Simulation summary

MnAlCrO4 [Imma, orthorhombic] (at T = 600 K) was studied in r²SCAN+U, where its frequency below which heat is carried (50%) equals 96 cm-1 and its frequency below which heat is carried (90%) equals 287 cm-1.